Simulation summary

Calculations on Cu2AlBS4 [I-4] with HSEsol yield a unit cell volume of 254.7 Å³, a number of atoms in the cell of 16 and a volume per atom of 15.92 Å³.
Calculations on elpasolite Cs2NaYCl6 with PET-OMat-S (machine-learned potential) yield a unit cell volume (Z = 4) of 1296 Å³.
With r2SCAN+rVV10, we obtain for cubic Cs2Sn2O3 [I213, cubic] a unit cell volume (28 atoms) of 707.3 Å³.
Calculations on cubic Ag4OS [P-43m, cubic] with r2SCAN yield a unit cell volume (6 atoms) of 128.9 Å³.
Calculations on orthorhombic Fe5B2 [Cmmm, orthorhombic] with rVV10 yield a unit cell volume of 135.7 Å³, a number of formula units Z of 2 and a volume per atom of 9.694 Å³.
Calculations on trigonal ReMo3SSe7 [P3m1, trigonal] with rVV10 yield a unit cell volume of 250.6 Å³ and a number of formula units Z of 1.
With r2SCAN, we obtain for orthorhombic BaLa2O4 [Cmcm, orthorhombic] a unit cell volume of 513.7 Å³ and a number of atoms in the cell of 28.
With r2SCAN, we obtain for rhombohedral Ba2SrRe2O8 [R-3m, rhombohedral] (remark: not the ground state) a unit cell volume (hexagonal axes) of 649.8 Å³, a number of formula units Z of 3 and a volume per atom of 16.66 Å³.